film of tetragonal yttrium disilicide (001) on tetragonal InGaSb<sub>2</sub> (001) [zincblende (100)] by r2SCAN+rVV10 → minimum distance across the interface d<sub>min</sub> 2.45 angstrom, interfacial dipole 0.222 eV